First-principles data

barium bismuth oxide [R3, No. 146] by DFT (r2SCAN) => volume of the unit cell (hexagonal axes, Z = 6) 545.2 Å³
B₂NP [P3m1, No. 156] by N12 => cell volume (Z = 1) 33.90 Å³, volume per atom 8.475 Å³
Ti₂HfCN₂ [Imm2, No. 44] by hybrid DFT (HSE06) => unit cell volume 124.6 Å³, number of atoms in the cell 12, volume per atom 10.38 Å³
C₆H₆KNaO₇ [P-1, No. 2] by r²SCAN+rVV10 => volume of the conventional unit cell 427.6 Å³, number of atoms in the cell 42, volume per atom 10.18 Å³